formula & theory & remark & result \\
\hline
WS₂ grown in a hydrogen ambient (10^−3.5 bar, 600 °C, anion share 0.3) with As at a doping level of 10^17.1 cm⁻³ and given a post-growth anneal at 425 °C & VASP (PBEsol with hybrid band edges) & hydrogen from H2 or its compound with the anion, whichever gives it the lower chemical potential; an upper limit & log10 of the compensating charge per cm³ 12 \\
beryllium-doped 4H-SiC with a doping concentration of 10^18 cm⁻³, grown at 1900 °C, an anion share of 0.8 and a hydrogen pressure of 10^0 bar & VASP (PBEsol with hybrid band edges) & hydrogen from H2 or its compound with the anion, whichever gives it the lower chemical potential & log10 of the compensating charge per cm³ 16.98; supersaturation -0.0609 eV \\